Calculated properties

compound & symmetry & system & method & remark & result & experiment \\
\hline
triclinic ClO5ScTe2 & P-1 & - & DD-r2SCANH with spin-orbit coupling & - & calculated bandgap energy 4.47 eV & - \\
orthorhombic Ga2MgO8Si2 & Cmce & - & r2SCAN & - & average electron effective mass 0.36 m0 & - \\
monoclinic CCa2 & C2/m & - & r2SCAN & - & formation energy per atom -0.06 eV/atom & - \\
trigonal IIrLaY & P-3m1 & - & r2SCAN+rVV10 & - & density 7.66 g/cm^3; E_compound − E_competing phases 24 meV per atom; cohesive energy 5.56 eV/atom; density of states at the Fermi level 0.26 per eV per atom & - \\
trigonal AgLu2NaO4 & P-3m1 & - & r2SCAN & - & magnetization M 0.00 μ_B/atom & - \\
rock salt CNb & - & - & PBEsol & - & average DOS within approximately ±0.4 eV of the Fermi level 0.360 states/eV per atom; Drude plasma energy ħω_p averaged over directions 7.586 eV; ρ_0λ averaged over transport directions 7.062 10⁻¹⁶ Ω m² & - \\
rock-salt SnTe & Fm-3m & on the lattice of PbTe & PBE & doubtful: the gap is so narrow that the bands may be crossed or inverted & calculated bandgap energy 0.09 eV & unstrained SnTe (rock-salt, Fm-3m): band gap = 0.3 eV (0 K, direct) \\
MnCoGe & Ima2 & - & r2SCAN & - & volume per atom 12.9 Å³/atom & - \\
monoclinic Ba3Cd2Sb4 & C2/m & - & r2SCAN+rVV10 & - & magnetization M 0.00 μ_B/atom & - \\
tetragonal MgRu & P4/mmm & - & r2SCAN & - & calculated bandgap energy 0.00 eV & - \\
CoNiSi4 & P4/mmm & - & PBEsol & - & formation energy per atom -0.56 eV/atom & - \\
hexagonal close-packed Re & - & - & PBEsol & - & average DOS within approximately ±0.2 eV of the Fermi level 0.788 states/eV per atom; Drude plasma energy ħω_p averaged over directions 7.746 eV; basal-plane Drude plasma energy ħω_p 7.122 eV; Drude ħω_p (c-axis component) 8.862 eV; ρ_0λ averaged over transport directions 5.823 10⁻¹⁶ Ω m²; basal-plane ρλ 6.855 10⁻¹⁶ Ω m² & - \\